Calculated properties

cubic Al4 Cd1 Mg1 O8 (space group F-43m)
functional: DFT (PBEsol)
lowest Γ-point phonon frequency excluding acoustic modes (imaginary reported as negative): 161.2 cm-1
average high-frequency dielectric constant: 3.427
n∞ (orientational average): 1.851
linear birefringence (e-ray index minus o-ray index): 0.000

monoclinic Cu2 Ge1 Hg1 S2 Te2 (space group C2)
functional: PET-OMat-S (machine-learned potential)
lowest Γ-point phonon frequency excluding acoustic modes (imaginary reported as negative): 37.66 cm-1

monoclinic Br1 I1 Pb1 (space group P21/m), +1% (100) biaxial strain
functional: r2SCAN+rVV10
lowest Γ-point phonon frequency excluding acoustic modes (imaginary reported as negative): 14.47 cm-1

tetragonal Cd1 Mg1 Se2 (space group P-4m2)
functional: DFT (PBEsol)
lowest Γ-point phonon frequency excluding acoustic modes (imaginary reported as negative): 39.59 cm-1

As2SSe2 (space group R-3m), -3% biaxial strain in the (0001) plane
functional: rVV10
lowest Γ-point phonon frequency excluding acoustic modes (imaginary reported as negative): 56.43 cm-1

rhombohedral N1 Sc2 Sn1 (space group R-3m)
functional: DFT (PBEsol)
lowest Γ-point phonon frequency excluding acoustic modes (imaginary reported as negative): 98.18 cm-1
ab-plane electron-phonon resistivity at 300 K: 9.818 μΩ-cm
phonon-limited resistivity along the c axis at 300 K: 48.00 μΩ-cm
electron-phonon coupling parameter: 0.178
electron mean free path at 300 K: 14.92 nm

tetragonal Nb1 O4 Sr2 (space group I4/mmm), under 20 GPa
functional: DFT (PBEsol)
lowest Γ-point phonon frequency excluding acoustic modes (imaginary reported as negative): 126.9 cm-1

cubic Fe1 Hf1 Ir1 Zn1 (space group F-43m), keeping the TiFeIrZn lattice
functional: MACE-MPA-0 (machine-learned potential)
lowest Γ-point phonon frequency excluding acoustic modes (imaginary reported as negative): 181.0 cm-1

cubic Ge1 N8 Sn5 (space group F-43m)
functional: PET-OMAD-S (machine-learned potential)
lowest Γ-point phonon frequency excluding acoustic modes (imaginary reported as negative): 94.52 cm-1

tetragonal Ge1 La4 O4 Pb3 (space group I4mm)
functional: DFT (PBEsol)
lowest Γ-point phonon frequency excluding acoustic modes (imaginary reported as negative): 32.17 cm-1

orthorhombic Mn1 Nb5 (space group Cmmm)
functional: DFT (r2SCAN)
lowest Γ-point phonon frequency excluding acoustic modes (imaginary reported as negative): 129.9 cm-1

cubic Al1 Co1 Nb1 Ni1 (space group F-43m), uniaxial strain ε = -1% along [111]
functional: SevenNet-l3i5 (machine-learned potential)
lowest Γ-point phonon frequency excluding acoustic modes (imaginary reported as negative): 40.26 cm-1

cubic Bi1 Li1 Mg1 Pt1 (space group F-43m)
functional: DFT (PBEsol)
lowest Γ-point phonon frequency excluding acoustic modes (imaginary reported as negative): 80.08 cm-1

trigonal S3 Te1 Zr2 (space group P3m1), +1% (0001) biaxial strain
functional: rVV10
lowest Γ-point phonon frequency excluding acoustic modes (imaginary reported as negative): 26.08 cm-1

monoclinic Cu1 Rh1 Te4 (space group P2/m), under 2 GPa
functional: DFT (PBEsol)
lowest Γ-point phonon frequency excluding acoustic modes (imaginary reported as negative): 70.88 cm-1

TaRh2Ni (space group P4/mmm)
functional: DFT (PBEsol)
lowest Γ-point phonon frequency excluding acoustic modes (imaginary reported as negative): 127.7 cm-1
ab-plane electron-phonon resistivity at 300 K: 18.16 μΩ-cm
phonon-limited resistivity along the c axis at 300 K: 20.75 μΩ-cm
electron-phonon coupling parameter: 0.274
electron mean free path at 300 K: 7.235 nm

CdSnO3 (space group Cmcm)
functional: DFT (PBEsol)
lowest Γ-point phonon frequency excluding acoustic modes (imaginary reported as negative): 67.73 cm-1

hexagonal Ag1 Au1 K2 S2 (space group P-6m2)
functional: DFT (PBEsol)
lowest Γ-point phonon frequency excluding acoustic modes (imaginary reported as negative): 42.41 cm-1

rhombohedral As1 At3 (space group R-3)
functional: HSE06+D3
lowest Γ-point phonon frequency excluding acoustic modes (imaginary reported as negative): 25.97 cm-1

Ba2LaAsO6 (space group Fm-3m)
functional: PET-OMat-S (machine-learned potential)
lowest Γ-point phonon frequency excluding acoustic modes (imaginary reported as negative): 64.08 cm-1
average κL at 300 K: 3.393 W/mK
lattice thermal conductivity (κxx + κyy + κzz)/3 at 300 K with one isotope per element: 3.400 W/mK

rhombohedral Cd1 Pb2 Se4 Sn1 (space group R3m), uniaxial ε_[0001] = +1.6%, ε⊥ = 0
functional: DFT (PBEsol)
lowest Γ-point phonon frequency excluding acoustic modes (imaginary reported as negative): 42.11 cm-1

HfMo2O8 (space group P-3m1)
functional: vdW-DF
remark: doubtful: it relaxed to a cell whose proportions differ from the given one's by over 8%
lowest Γ-point phonon frequency excluding acoustic modes (imaginary reported as negative): -29.25 cm-1

trigonal As1 In4 P3 (space group P3m1), uniaxial strain ε = +2.4% along [0001]
functional: DFT (PBEsol)
lowest Γ-point phonon frequency excluding acoustic modes (imaginary reported as negative): 39.05 cm-1

tetragonal As1 In5 P2 Sb2 (space group I-4m2)
functional: PET-MAD-S 1.6 (machine-learned potential)
lowest Γ-point phonon frequency excluding acoustic modes (imaginary reported as negative): 36.39 cm-1